Computed values

| crystal | space group | functional | result |
|---|---|---|---|
| ScSbO3 | C2/c | r²SCAN | stiffness coefficient c44 51.8 GPa; stiffness coefficient c55 59.1 GPa; stiffness coefficient c66 45.9 GPa; stiffness coefficient c15 -2.1 GPa; stiffness coefficient c25 4.9 GPa; stiffness coefficient c35 -10.5 GPa |
| ZnCo2F6 | P-31m | r²SCAN+U | antiferromagnetic-to-paramagnetic transition temperature 18 K; T_MFA 32 K; Curie–Weiss temperature 26 K; width of the magnon spectrum 11 meV; max. magnon speed 0.55 km/s; minimum magnon velocity v_min 0.36 km/s |